Q: What does PET-OMAD-S (machine-learned potential) give for monoclinic SnPbGe₃Si₃ [Pm]?
A: The unit cell volume (Z = 1) is 197.9 Å³.

Task: estimate the HISS result for Sn2GePb5 [P3m1].
Answer: unit cell volume 292.2 Å³, number of atoms in the cell 8 and volume per atom 36.53 Å³

Task: estimate the DFT-r2SCAN result for hexagonal HfZrN₂ [P-6m2].
Answer: unit cell volume (4 atoms) 48.37 Å³ and volume per atom 12.09 Å³

Q: What does PET-OMAD-S (machine-learned potential) give for TeN2 [Fd-3m]?
A: The unit cell volume is 748.6 Å³, the number of atoms in the cell is 24 and the volume per atom is 31.19 Å³.

Task: estimate the DFT-HSE06 result for CaMgYWO6 [Cm].
Answer: unit cell volume (20 atoms) 248.9 Å³ and volume per atom 12.45 Å³

Task: estimate the DFT-r2SCAN result for cubic Rb₂LiBiF₆ [Fm-3m].
Answer: unit cell volume (Z = 4) 650.4 Å³

Task: estimate the PET-MAD-S 1.6 (machine-learned potential) result for ScHfZn4 [P4/mmm].
Answer: unit cell volume 99.71 Å³, number of formula units Z 1 and volume per atom 16.62 Å³

Q: What does r2SCAN+rVV10 give for tetragonal TaNi₆Sn [P4/mmm]?
A: The unit cell volume is 97.24 Å³ and the number of formula units Z is 1.